Simulation summary

| Formula | Symmetry | Functional | Remark | Result |
|---|---|---|---|---|
| K3AuS2 | R32 | SG4 | - | volume of the unit cell (hexagonal axes) 710.6 Å³; number of atoms in the cell 18 |
| LiC2S2 | C2/m | r2SCAN | - | unit cell volume 372.5 Å³; number of formula units Z 4 |
| Ni3InSn2 | Cmmm | PBEsol | - | unit cell volume 201.4 Å³; number of atoms in the cell 12; volume per atom 16.78 Å³ |
| Ag16AuTa15O48 | R-3 | r2SCANh | - | unit-cell volume (hexagonal axes, Z = 3) 2882 Å³ |
| AgCu2AsSe4 | I-42m | r2SCAN+rVV10 | - | unit cell volume 358.4 Å³; number of atoms in the cell 16 |
| rhombohedral S | R-3 | r2SCAN+D3(BJ) | - | unit cell volume (hexagonal axes) 416.0 Å³; number of atoms in the cell 18 |
| Cu2FCl | P4/mmm | PBEsol | - | cell volume V 53.27 Å³; number of atoms in the cell 4; volume per atom 13.32 Å³ |
| W2MoReS8 | P-6m2 | GFN1-xTB (tight binding) | doubtful: it relaxed to a cell whose proportions differ from the given one's by over 8% | unit cell volume (12 atoms) 207.4 Å³; volume per atom 17.28 Å³ |
| Na3Sr2PaSe6 | C2/m | r2SCAN+rVV10 | - | conventional cell volume 657.4 Å³; number of atoms in the cell 24; volume per atom 27.39 Å³ |
| Sc5Ag4Al | P4/mmm | r2SCAN+D3(BJ) | - | unit cell volume (10 atoms) 194.1 Å³; volume per atom 19.41 Å³ |
| Mg3Zn2Se5 | I-4m2 | TM | - | cell volume 489.4 Å³; number of formula units Z 2 |
| ZrSn3Se8 | P2/m | HSE06+D3(BJ) | - | unit cell volume 294.3 Å³; number of atoms in the cell 12 |
| Ir2CuZn | P4mm | HSE06 | - | cell volume 54.27 Å³; number of atoms in the cell 4 |
| ThFe2Ge2 | I4/mmm | r2SCAN | - | unit-cell volume (Z = 2) 176.4 Å³ |
| CeNiC2 | Amm2 | r2SCAN | - | unit cell volume (Z = 2) 105.4 Å³ |
| rhombohedral Sb | R-3m | optB88-vdW | - | unit cell volume (hexagonal axes, 6 atoms) 192.5 Å³ |
| 1T-LiTiS2 | - | r2SCAN | - | volume of the conventional unit cell 63.49 Å³; number of atoms in the cell 4 |
| MgB2N2 | R-3m | r2SCAN | - | conventional cell volume (hexagonal axes) 108.3 Å³; number of atoms in the cell 15 |
| Y2InGaO6 | P-6m2 | MACE-MPA-0 (machine-learned potential) | - | volume of the conventional unit cell 137.3 Å³; number of formula units Z 1 |
| Nb2MoWO10 | P-4m2 | r2SCAN | - | unit cell volume 197.3 Å³; number of formula units Z 1; volume per atom 14.09 Å³ |
| Mn6Sb2S9 | P-31m | r2SCAN+rVV10 | - | cell volume (17 atoms) 329.0 Å³; volume per atom 19.35 Å³ |
| Al2TaSbO8 | Cm | PET-OMat-S (machine-learned potential) | - | conventional cell volume 291.0 Å³; number of atoms in the cell 24; volume per atom 12.13 Å³ |
| LaLuV2O8 | I-4m2 | PBEsol | - | cell volume V 331.1 Å³; number of atoms in the cell 24 |
| PtF3 | R-3c | PBEsol | - | unit-cell volume (hexagonal axes, 24 atoms) 333.3 Å³ |
| Cu3Au-type Mg3In | - | r2SCAN | - | unit cell volume (Z = 1) 88.44 Å³ |
| Bi2In2Sb2Te9 | Cm | rVV10 | - | cell volume (30 atoms) 1029 Å³ |
| ZrRuSi | Pnma | r2SCAN | - | unit cell volume 193.6 Å³; number of formula units Z 4 |
| Co6Ga5Ge | Cmmm | r2SCAN | - | unit-cell volume 280.6 Å³; number of atoms in the cell 24 |
| ZrV2GaN | Cmcm | HSE06 | - | unit-cell volume (Z = 4) 266.4 Å³ |
| ThGeS | P4/nmm | r2SCAN | - | unit cell volume (Z = 2) 135.7 Å³; volume per atom 22.61 Å³ |
| ZrTcSb | F-43m | r2SCAN | - | cell volume (12 atoms) 258.5 Å³ |
| GaB3P4 | P-43m | WC | - | cell volume (Z = 1) 109.4 Å³; volume per atom 13.67 Å³ |